Calculated properties

AlGaInN3 (space group P3m1, no. 156) (-0.8% (0001) biaxial strain) was studied in LAK, where its strain energy per atom equals 1.984 meV atom⁻¹ and its average in-plane stress (σxx + σyy)/2 (tensile > 0) equals -2.945 GPa. Al2Mg2Si2O9 (space group P-3c1, no. 165) was studied in DD-r2SCANH, where its computed VBM–CBM gap equals 9.48 eV. MgZnO2 (space group P3m1) was studied in r2SCAN, where its E_f equals -2.22 eV/atom. NiMnF4 (space group I41md) was studied in r2SCAN, where its ρ_calc equals 4.38 g/cm3 and its cohesion energy equals 4.47 eV/atom. A nanosheet of LaTe3 (space group Cmcm, no. 63) (2 ML) was studied in PBE+D3(BJ) (remark: doubtful), where its energy of cleavage equals 0.57 J m-2. Sn3S2Te (space group P-3m1, no. 164) (at the lattice parameters of Pb3S2Te) was studied in PBE, where its lowest q = 0 optical phonon frequency ν_opt (minus sign if imaginary) equals -95.15 cm^-1. Within PBE, LiTi2 (space group P63/mmc, no. 194) is found to have a density of states N(E) averaged over approximately EF ± 0.2 eV of 1.475 states/eV per atom, a spin polarization P close to the Fermi level of -1.91 % and a largest single-site spin moment (m_max) of 0.446 μ_B. BaAg2Au2Sb2 (space group R-3m) was studied in r2SCAN+rVV10, where its E_f equals -0.34 eV/atom. Within r2SCAN+rVV10, the (010) surface of UTiO5 (space group P2221) is found to have a surface energy per unit area of 0.93 J m-2. Within PBE, CoPrSi3 (space group I4mm, no. 107) is found to have a ρ_calc of 5.67 g/cm3, an energy above the convex hull of competing phases of -26 meV atom⁻¹ and a N(EF) of 0.39 per eV per atom. Within HSE06, YRbTe4 (space group P4/nbm, no. 125) is found to have a computed VBM–CBM gap of 0.69 eV. Within r2SCAN+rVV10, ZnCs2Br4 (space group Pnma, no. 62) (remark: without LO-TO splitting) is found to have a top zone-centre optical mode of 230 cm^-1. CuNiPt (space group P3m1, no. 156) was studied in r2SCAN+rVV10, where its net spin moment equals 0.31 μB per atom. Within PBE, Hf2TbB6 (space group P6/mmm, no. 191) is found to have a ρ_calc of 10.04 g/cm3, an energy above the convex hull of competing phases of 31 meV atom⁻¹ and a N(EF) of 0.17 per eV per atom. ThNBr (space group P4/nmm, no. 129) was studied in r2SCAN (remark: relaxed again to a c axis 8% longer than its try's), where its electronic part of the relative permittivity (εel) equals 5.38 and its frequency of the lowest-lying optic mode at the zone centre equals 70 cm^-1. NiAs-type VP was studied in r2SCAN, where its e-ph resistivity at 300 K (I ∥ ab) equals 35.76 μΩ cm, its phonon-induced electrical resistivity in the c direction at 300 K equals 21.57 μΩ cm and its electronic mean free path ℓ at 300 K equals 5.442 nm. Within r2SCAN, Sr2BH4I3 (space group Pm, no. 6) is found to have a computed smallest direct gap of 4.22 eV. Within HSE06+D3, YBi2O4F (space group R-3m) is found to have a cell volume per atom of 14.5 Å^3/atom. Within r2SCAN, CuPt-ordered InGaP2 (space group R3m) is found to have a unit-cell edge length a of 4.013 angstrom, a cell parameter along the c axis of 19.75 angstrom, a ρ_calc of 4.459 g/cm3, an average distance from each atom to its closest neighbor of 2.409 angstrom and a min. internuclear distance of 2.352 angstrom. Within PBE, AlTi3C (space group Pm-3m, no. 221) is found to have a cell volume per atom of 14.6 Å^3/atom. Within r2SCAN, Sc5Ge3 (space group P63/mcm, no. 193) is found to have a ρ_calc of 4.57 g/cm3, an energy above the convex hull of competing phases of -107 meV atom⁻¹, a cohesion energy of 4.89 eV/atom and a N(EF) of 0.55 per eV per atom. InLa[Ir(CN)6]2 at +0.5% strain was studied in PBE-D4, where its elastic modulus under isotropic strain equals 19.7 GPa, its magnitude of the H2O adsorption energy equals 65.3 kJ/mol and its mass density (ρ) equals 2.51 g/cm3. ThAuN (space group P4/nmm, no. 129) was studied in r2SCAN, where its ρ_calc equals 12.07 g/cm3, its cohesion energy equals 6.14 eV/atom and its N(EF) equals 0.034 per eV per atom. Within PBEsol, ordered AlP0.5As0.5 (space group R-3m, no. 166) is found to have an elastic modulus C13 of 70.97 GPa, an elastic modulus C33 of 150.0 GPa, an elastic modulus C44 of 57.97 GPa, a direction-averaged Drude plasma frequency of 5.461 eV, a basal-plane Drude plasma energy ħω_p of 5.587 eV and a c-axis Drude plasma frequency of 5.198 eV.